DFT results

SrAgAl (Pnnm) | r²SCAN | unit-cell volume 605.8 Å³ | number of formula units Z 8
HfTi2C3 (P-3m1) | AM05 | unit cell volume 63.98 Å³ | number of formula units Z 1 | volume per atom 10.66 Å³
FePd₅Zn₂ (Pbam) | r²SCAN | cell volume 228.6 Å³ | number of formula units Z 2
BaAl2TiO6 (R32) | rigid-ion Morse (force field) | unit cell volume (hexagonal axes, Z = 3) 335.9 Å³ | volume per atom 11.20 Å³
CaCu5-type ThNi₅ | r²SCAN | unit cell volume (Z = 1) 82.32 Å³
Na6ZnSn2 (C2/m) | GGA-PBEsol | volume of the conventional unit cell (Z = 2) 495.6 Å³ | volume per atom 27.53 Å³
Nb₂WMo (P4/mmm) | r²SCAN | cell volume 67.01 Å³ | number of formula units Z 1
Ti₄Rh (R3̄m) | MACE-MPA-0 (machine-learned potential) | conventional cell volume (hexagonal axes) 239.9 Å³ | number of atoms in the cell 15
zinc-blende TiC (F-43m) | GGA-PBEsol | cell volume (Z = 4) 102.8 Å³
Y₂Co₂SiC (Immm) | r²SCAN | cell volume 198.0 Å³ | number of atoms in the cell 12
Li₂LuBiTe₄ (P2/m) | r²SCAN | unit cell volume (8 atoms) 232.3 Å³
HgCdOSe (Pca2₁) | r²SCAN+rVV10 | cell volume V 336.0 Å³ | number of atoms in the cell 16 | volume per atom 21.00 Å³